Simulation summary

lithium hexafluoroantimonate [R-3] / r²SCAN, harmonic / lowest Γ-point optical phonon frequency (r2SCAN, negative if imaginary) 102 cm^-1 / highest zone-centre mode frequency from r²SCAN, neglecting LO–TO splitting 644 cm^-1 / lowest r2SCAN vibrational frequency among modes that double the unit cell (negative for an imaginary mode) 62 cm^-1 / largest imaginary phonon frequency (r2SCAN, given as negative, 0 if none) 0 cm^-1 / maximum phonon frequency (r2SCAN) 700 cm^-1 / phonon DOS centroid (r2SCAN) 314 cm^-1
CaRh<sub>2</sub>O<sub>4</sub> [Pnma] / r²SCAN, harmonic / lowest Γ-point optical phonon frequency (r2SCAN, negative if imaginary) 97 cm^-1 / highest zone-centre mode frequency from r²SCAN, neglecting LO–TO splitting 662 cm^-1 / lowest r2SCAN vibrational frequency among modes that double the unit cell (negative for an imaginary mode) 49 cm^-1 / largest imaginary phonon frequency (r2SCAN, given as negative, 0 if none) 0 cm^-1 / maximum phonon frequency (r2SCAN) 668 cm^-1 / phonon DOS centroid (r2SCAN) 376 cm^-1